Simulation summary

Mg<sub>3</sub>Rh<sub>3</sub>Sn (R-3m, no. 166) was studied in r2SCAN, where its magnetic moment equals 0.00 μB per formula unit.
K<sub>2</sub>TlReO<sub>6</sub> (Fm-3m, no. 225) was studied in r2SCAN, where its magnetic moment equals 0.00 μB per formula unit.
Within r²SCAN+U+rVV10, Cs<sub>2</sub>CuFeBr<sub>6</sub> (I4/mmm, no. 139) is found to have a magnetic moment of 0.00 μB per formula unit.
Within r²SCAN+U, NaLaNiRuO<sub>6</sub> (P2<sub>1</sub>, no. 4) is found to have a magnetic moment of 4.0 μB per formula unit.
NiV<sub>2</sub>O<sub>5</sub> (C2/c, no. 15) was studied in r²SCAN+U, where its magnetic moment equals 0.00 μB per formula unit.
Within r²SCAN+rVV10, Rb<sub>3</sub>Ce<sub>3</sub>NpS<sub>8</sub> (R-3m, no. 166) is found to have a magnetic moment of 6.0 μB per formula unit.
K<sub>13</sub>Fe<sub>4</sub>O<sub>17</sub> (I-4, no. 82) was studied in r²SCAN+U, where its magnetic moment equals 0.00 μB per formula unit.
Within r2SCAN, Zr<sub>2</sub>Sb<sub>2</sub>O<sub>7</sub> (Cc, no. 9) is found to have a magnetic moment of 0.00 μB per formula unit.
Within r²SCAN+rVV10, PdIn<sub>2</sub>SiSe<sub>6</sub> (P2/c, no. 13) is found to have a magnetic moment of 0.00 μB per formula unit.
YCo2B2 (I4/mmm) was studied in r2SCAN, where its magnetic moment equals 0.00 μB per formula unit.
Ag<sub>3</sub>NiB<sub>3</sub>O<sub>7</sub> (P-1, no. 2) was studied in PBE+U (remark: another spin order may be lower), where its magnetic moment equals 2.00 μB per formula unit.
Al<sub>5</sub>C<sub>3</sub>N (P6<sub>3</sub>/mmc, no. 194) was studied in r²SCAN+rVV10, where its magnetic moment equals 0.00 μB per formula unit.